Computed values

| crystal | symmetry | theory | result |
|---|---|---|---|
| Cs$_{2}$TiF$_{2}$Cl$_{4}$ | C2/m, no. 12 | DFT-LDA | unit cell volume 450.6 Å³; number of atoms in the cell 18 |
| CsLu(AsO$_{4}$)F | Pna2$_{1}$, no. 33 | HSEsol | unit cell volume 1164 Å³; number of formula units Z 8 |
| AlGaP$_{2}$ | Pmm2, no. 25 | DFT (PBEsol) | unit cell volume 244.2 Å³; number of formula units Z 3 |
| Ti$_{2}$Co | Fd-3m, no. 227 | r2SCAN meta-GGA | unit cell volume (Z = 32) 1402 Å³ |